First-principles data

AsClCu (R-3m, no. 166); r²SCAN + spin-orbit coupling; valence spin splitting: 0.00 meV; valence spin splitting coefficient α: 0.00 eV Å; conduction spin splitting: 0.00 meV; conduction spin splitting coefficient α: 0.00 eV Å
In2S5 (C2/c, no. 15); r²SCAN + spin-orbit coupling; valence spin splitting: 0.00 meV; valence spin splitting coefficient α: 0.00 eV Å; conduction spin splitting: 0.00 meV; conduction spin splitting coefficient α: 0.00 eV Å
N8Na4RuU3 (R-3m, no. 166); r²SCAN + spin-orbit coupling; valence spin splitting: 0.00 meV; valence spin splitting coefficient α: 0.00 eV Å; conduction spin splitting: 0.00 meV; conduction spin splitting coefficient α: 0.00 eV Å
Rb2LiPbBr5 (Cmc21); r²SCAN + spin-orbit coupling; valence spin splitting: 19 meV; conduction spin splitting: 6 meV; conduction spin splitting coefficient α: 0.12 eV Å
Sr2PdPtO6 (R-3); r²SCAN + spin-orbit coupling; valence spin splitting: 0.00 meV; valence spin splitting coefficient α: 0.00 eV Å; conduction spin splitting: 0.00 meV; conduction spin splitting coefficient α: 0.00 eV Å
LiB6O9F (Pna21); r²SCAN + spin-orbit coupling; valence spin splitting: 0.00 meV; conduction spin splitting: 0.00 meV
CoTeBr (R3m); r²SCAN + spin-orbit coupling; valence spin splitting: 140 meV; conduction spin splitting: 28 meV
La2O14STe4 (P-1, no. 2); r²SCAN + spin-orbit coupling; valence spin splitting: 0.00 meV; valence spin splitting coefficient α: 0.00 eV Å; conduction spin splitting: 0.00 meV; conduction spin splitting coefficient α: 0.00 eV Å
Ag2CaSe2 (P-3m1, no. 164); r²SCAN + spin-orbit coupling; valence spin splitting: 0.00 meV; valence spin splitting coefficient α: 0.00 eV Å; conduction spin splitting: 0.00 meV; conduction spin splitting coefficient α: 0.00 eV Å
ordered Cs0.875Na0.125Si (Pa-3, no. 205); r²SCAN + spin-orbit coupling; valence spin splitting: 0.00 meV; valence spin splitting coefficient α: 0.00 eV Å; conduction spin splitting: 0.00 meV; conduction spin splitting coefficient α: 0.00 eV Å
C3H5N2O4PZn (P21/c); r²SCAN + spin-orbit coupling; valence spin splitting: 0.00 meV; valence spin splitting coefficient α: 0.00 eV Å; conduction spin splitting: 0.00 meV; conduction spin splitting coefficient α: 0.00 eV Å
Ba3O18P4V2 (P-1, no. 2); r²SCAN + spin-orbit coupling; valence spin splitting: 0.00 meV; valence spin splitting coefficient α: 0.00 eV Å; conduction spin splitting: 0.00 meV; conduction spin splitting coefficient α: 0.00 eV Å
Br2GeLa2 (R-3m, no. 166); r²SCAN + spin-orbit coupling; valence spin splitting: 0.00 meV; valence spin splitting coefficient α: 0.00 eV Å; conduction spin splitting: 0.00 meV; conduction spin splitting coefficient α: 0.00 eV Å
KLiSeF6 (P312); r²SCAN + spin-orbit coupling; valence spin splitting: 3 meV; conduction spin splitting: 0.00 meV; conduction spin splitting coefficient α: 0.08 eV Å
BaH2O4Sn2 (P2_1/m, no. 11); r²SCAN + spin-orbit coupling; valence spin splitting: 0.00 meV; valence spin splitting coefficient α: 0.00 eV Å; conduction spin splitting: 0.00 meV; conduction spin splitting coefficient α: 0.00 eV Å
AsPdRbS4 (I4/mcm, no. 140); r²SCAN + spin-orbit coupling; valence spin splitting: 0.00 meV; valence spin splitting coefficient α: 0.00 eV Å; conduction spin splitting: 0.00 meV; conduction spin splitting coefficient α: 0.00 eV Å
K2LiBi (Cmcm); r²SCAN + spin-orbit coupling; valence spin splitting: 0.00 meV; valence spin splitting coefficient α: 0.00 eV Å; conduction spin splitting: 0.00 meV; conduction spin splitting coefficient α: 0.00 eV Å
FO4PbTc (C2/m, no. 12); r²SCAN + spin-orbit coupling; valence spin splitting: 0.00 meV; valence spin splitting coefficient α: 0.00 eV Å; conduction spin splitting: 0.00 meV; conduction spin splitting coefficient α: 0.00 eV Å
BiRuS (P21/c); r²SCAN + spin-orbit coupling; valence spin splitting: 0.00 meV; valence spin splitting coefficient α: 0.00 eV Å; conduction spin splitting: 0.00 meV; conduction spin splitting coefficient α: 0.00 eV Å
CdHIS (Pmn2_1, no. 31); r²SCAN + spin-orbit coupling; valence spin splitting: 56 meV; valence spin splitting coefficient α: 0.66 eV Å; conduction spin splitting: 23 meV; conduction spin splitting coefficient α: 0.56 eV Å
Lu2O2Se (lutetium oxyselenide) (P6_3/mmc, no. 194); r²SCAN + spin-orbit coupling; valence spin splitting: 0.00 meV; valence spin splitting coefficient α: 0.00 eV Å; conduction spin splitting: 0.00 meV; conduction spin splitting coefficient α: 0.00 eV Å
Al2(Se2O5)(SeO3)2 (Pc); r²SCAN + spin-orbit coupling; valence spin splitting: 0.00 meV; conduction spin splitting: 16 meV; conduction spin splitting coefficient α: 0.05 eV Å
BaO6Te2 (Cmcm, no. 63); r²SCAN + spin-orbit coupling; valence spin splitting: 0.00 meV; valence spin splitting coefficient α: 0.00 eV Å; conduction spin splitting: 0.00 meV; conduction spin splitting coefficient α: 0.00 eV Å
CdCs3I4NO3 (Pnma, no. 62); r²SCAN + spin-orbit coupling; valence spin splitting: 0.00 meV; valence spin splitting coefficient α: 0.00 eV Å; conduction spin splitting: 0.00 meV; conduction spin splitting coefficient α: 0.00 eV Å
NbO6SnTa (Cm, no. 8); r²SCAN + spin-orbit coupling; valence spin splitting: 16 meV; conduction spin splitting: 0.00 meV; conduction spin splitting coefficient α: 0.14 eV Å
AgInHfTe3 (P21/m); r²SCAN + spin-orbit coupling; valence spin splitting: 0.00 meV; valence spin splitting coefficient α: 0.00 eV Å; conduction spin splitting: 0.00 meV; conduction spin splitting coefficient α: 0.00 eV Å
Al4O7Sn (Pmn2_1, no. 31); r²SCAN + spin-orbit coupling; valence spin splitting: 0.00 meV; conduction spin splitting: 6 meV; conduction spin splitting coefficient α: 0.15 eV Å
ordered Hg0.25Cd0.75Cl2 (R-3m, no. 166); r²SCAN + spin-orbit coupling; valence spin splitting: 0.00 meV; valence spin splitting coefficient α: 0.00 eV Å; conduction spin splitting: 0.00 meV; conduction spin splitting coefficient α: 0.00 eV Å
AgSe2Y (P2_12_12_1, no. 19); r²SCAN + spin-orbit coupling; valence spin splitting: 0.00 meV; valence spin splitting coefficient α: 0.15 eV Å; conduction spin splitting: 5 meV; conduction spin splitting coefficient α: 0.14 eV Å
Cs4O19S4V2 (P-1, no. 2); r²SCAN + spin-orbit coupling; valence spin splitting: 0.00 meV; valence spin splitting coefficient α: 0.00 eV Å; conduction spin splitting: 0.00 meV; conduction spin splitting coefficient α: 0.00 eV Å
C26H20N2O2S4 (P-1, no. 2); r²SCAN + spin-orbit coupling; valence spin splitting: 0.00 meV; valence spin splitting coefficient α: 0.00 eV Å; conduction spin splitting: 0.00 meV; conduction spin splitting coefficient α: 0.00 eV Å
Ag3PO4 (Pmn21); r²SCAN + spin-orbit coupling; valence spin splitting: 5 meV; valence spin splitting coefficient α: 0.13 eV Å; conduction spin splitting: 0.00 meV